crystal  symmetry  theory  result
Ba3InSb2O9  P-3m1, No. 164  r2SCAN meta-GGA  unscreened free-carrier plasma energy ħω_p 2.86 eV; smallest eigenvalue of the unscreened plasma frequency tensor 1.73 eV; ħω of the lowest plasmon 1.56 eV; interband threshold energy Eib 4.83 eV; spectral width of the transmission window above the plasmon 3.27 eV; total solar absorptance of an opaque surface 68 %
Sc3Zn4Ge4  C2/m, No. 12  r2SCAN meta-GGA  unscreened free-carrier plasma energy ħω_p 3.36 eV; smallest eigenvalue of the unscreened plasma frequency tensor 2.83 eV; ħω of the lowest plasmon 15.17 eV; total solar absorptance of an opaque surface 43 %; visible light transmittance of a 10 nm film 20 %; spectral width of the hyperbolic regime 0.00 eV